{"formula": "BaPt2SnBi", "sg": "P21/m", "xc": "r²SCAN", "magnetic moment [μB/formula unit]": 0.00}
{"formula": "zinc germanium arsenide (ZnGeAs2)", "sg": "P-42c", "xc": "r2SCAN+rVV10", "magnetic moment [μB/formula unit]": 0.00}
{"formula": "Ti6InGa", "sg": "Pm-3", "xc": "GGA-PBEsol", "magnetic moment [μB/formula unit]": 0.00}
{"formula": "B8Cr3W3", "sg": "P-1", "xc": "rev-vdW-DF2", "remark": "another spin order may be lower", "magnetic moment [μB/formula unit]": 0.63}